Computed values

| Compound | Symmetry | System | Theory | Result |
|---|---|---|---|---|
| C2FeN7Sr6 | P21212, #18 | - | r²SCAN and PBEsol+U | frequency of the strongest IR mode 2012 cm⁻¹; IR intensity of the most intense mode 2902 km/mol; infrared intensity sum 11986 km/mol |
| Ba2In3Zn | Cm, #8 | on the lattice of Ba2MgIn3 | DFT-PBEsol | electron-phonon interaction constant lambda 0.495; average distance an electron travels between collisions at 300 K 4.105 nm |
| Al5La4Sr | P4/mmm, #123 | - | DFT-r2SCAN | bulk modulus 46 GPa |
| CdCu2Po4Sn | I-42m, #121 | - | r²SCAN+rVV10 | G 15 GPa; Young's modulus of elasticity 41 GPa |
| AuGaO4Zr | P-1, #2 | - | DFT-r2SCAN | volume per atom 12.9 Å³/atom |
| CrPZr | Pnma, #62 | - | DFT-r2SCAN | formation enthalpy -1.02 eV per atom |
| C13H8AgF3N2O3S2 | P-1, #2 | vacancy on the hydrogen sublattice, site 2i at 0.47 0.64 0.51 | r²SCAN+rVV10 with HSE06 band edges | (0/+1) defect level above the top of the valence band 0.52 eV; (0/+1) defect level below the bottom of the conduction band 2.90 eV; (-1/0) defect level above the top of the valence band 2.34 eV; (-1/0) defect level below the bottom of the conduction band 1.07 eV |
| BaLaMgO6Ru | Pc, #7 | - | DFT-r2SCAN | volume per atom 12.7 Å³/atom |
| cubic Na3Sb | Fm-3m, #225 | - | HSE06 + spin-orbit coupling | relaxation-time-normalized electrical conductivity of the undoped crystal at 600 K 0.00050 ×10¹⁸ per Ω m s; relaxation-time-normalized electrical conductivity of the undoped crystal at 900 K 0.023 ×10¹⁸ per Ω m s |
| CaGa3Zn | I4mm, #107 | - | DFT-r2SCAN | ε_2 at 3 eV excluding the intraband (Drude) term 25; ε_2 at 5 eV excluding the intraband (Drude) term 5.6 |
| phosphophyllite (Zn2Fe(PO4)2·4H2O) | - | - | r²SCAN+U | 44 component of the elastic stiffness tensor in Voigt notation 18.3 GPa; 55 component of the elastic stiffness tensor in Voigt notation 24.5 GPa; 66 component of the elastic stiffness tensor in Voigt notation 29.9 GPa; 15 component of the elastic stiffness tensor in Voigt notation -11.3 GPa; 25 component of the elastic stiffness tensor in Voigt notation 2.5 GPa; 35 component of the elastic stiffness tensor in Voigt notation 0.1 GPa |
| C11H24BrNO2 | P-1, #2 | - | r²SCAN+rVV10 | nearest-neighbour H–O distance 1.01 Å; nearest-neighbour C–H distance 1.09 Å; nearest-neighbour C–O distance 1.21 Å; nearest-neighbour C–N distance 1.50 Å; nearest-neighbour H–Br distance 2.12 Å |
| H2OSrV | I4/mcm, #140 | - | DFT-r2SCAN | G 71.6 GPa; Young's modulus of elasticity 173 GPa; Poisson ratio 0.21; mass density 4.59 g/cc; bulk modulus (K) 98.1 GPa; universal elastic anisotropy index 0.08 |
| Fe2Rh | P-3m1, #164 | double counting: fixed, bands: r2scan, kelvin: 600 | r²SCAN+DMFT at 600 K with a fixed double counting | magnetic-ion character at the poorer band edge in DMFT, set to 0 if gapless or if a wide band determines the gap 0.00 %; site-averaged persistent magnetic moment μ_Fe in DMFT 2.44 μ_B |
| Al2MgO4 | I41/amd, #141 | gold incorporated on the aluminum sublattice, 1 in 8 | DFT-r2SCAN | computed gap between the highest occupied and lowest unoccupied levels 1.098 eV |
| ScLiS2 | P3m1 | - | DFT-r2SCAN | mass density 2.463 g/cc; mean NN distance 2.445 Å; unit-cell edge length a 3.733 Å; lattice parameter c 6.479 Å; avg. NN distance at the Li site (4 neighbors) 2.453 Å |
| Bi2S | P-3m1, #164 | - | r²SCAN+D4 | computed electronic band gap 0.00 eV |
| N3SnY4 | P63/mmc, #194 | - | DFT-r2SCAN | bulk modulus 126 GPa |
| Al4CuGaW2 | P-4m2, #115 | - | r²SCAN, with independent particles | thin-film extinction coefficient (k) at λ = 365 nm 2.72; 365 nm refractive index (RI) of the film 4.20 |
| BaMgO6SrW | F-43m, #216 | free carriers (electrons) | r²SCAN + spin-orbit coupling | thermoelectric power (TEP) at 600 K with doping of 1e+18 per cubic centimetre -755 uV/K; thermoelectric power (TEP) at 600 K with doping of 1e+19 per cubic centimetre -556 uV/K; thermoelectric power (TEP) at 600 K with doping of 1e+20 per cubic centimetre -359 uV/K; thermoelectric power (TEP) at 600 K with doping of 1e+21 per cubic centimetre -172 uV/K |
| interface of InAsP (93.75% P) with InGaAs (75% In) on a (001) In0.75Ga0.25As substrate | - | - | HSE06 + spin-orbit coupling | conduction band offset ΔE_c (positive if lower in InAs0.0625P0.9375) -0.413 eV; valence band offset ΔE_v (positive if lower in In0.75Ga0.25As) -0.330 eV; computed band gap of InAs0.0625P0.9375 1.166 eV; computed band gap of In0.75Ga0.25As 0.423 eV |
| Mo5O14 | P-1, #2 | - | DFT-HSE06 | max abs(m) in Mo atomic spheres 0.98 μ_B; max abs(m) in O atomic spheres 0.11 μ_B |
| (11-20)-oriented NTiZr2 surface | P63/mmc, #194 | 7.9 Å film | r²SCAN+D3(BJ) | mean density of states in a window of roughly ±0.2 eV centred on E_F 0.854 states/eV per atom |
| ZrRuP | Pnma | - | DFT-r2SCAN | mass density 8.10 g/cc; E_compound − E_competing phases -139 meV per atom; cohesive energy E_c 6.34 eV per atom; electronic density of states at the Fermi level N(E_F) 0.60 per eV per atom |